Computed values

Within r2SCAN, Ni2VReO6 (R3, #146) is found to have a net magnetic moment per formula unit of 0.00 μB.